{"formula": "cubic gallium arsenide", "case": "I-on-As substitution (IAs), at the chemical potential limit most favorable to the defect", "xc": "r²SCAN with HSE06 band edges", "formation energy E_f of the defect with charge +2 for a Fermi level at the top of the valence band [eV]": 0.66, "formation energy E_f of the defect with charge +1 for a Fermi level at the top of the valence band [eV]": 1.99, "formation energy E_f of the defect with charge 0 for a Fermi level at the top of the valence band [eV]": 3.33, "formation energy E_f of the defect with charge -1 for a Fermi level at the top of the valence band [eV]": 5.66, "formation energy E_f of the defect with charge -2 for a Fermi level at the top of the valence band [eV]": 6.86}